Calculations on HfZr$_{3}$O$_{8}$ (Immm) with SevenNet-l3i5 (machine-learned potential) yield a volume of the conventional unit cell of 316.3 Å³, a number of formula units Z of 2 and a volume per atom of 13.18 Å³.

Calculations on ZnHgO$_{2}$ (C2/c) with HSE yield a volume of the conventional unit cell (16 atoms) of 214.7 Å³ and a volume per atom of 13.42 Å³.

With r²SCAN, we obtain for diamond-cubic Ge a volume of the conventional unit cell (8 atoms) of 183.2 Å³ and a volume per atom of 22.90 Å³.

Calculations on PtSeTe (P3m1) with rev-vdW-DF2 yield a volume of the conventional unit cell (3 atoms) of 67.88 Å³.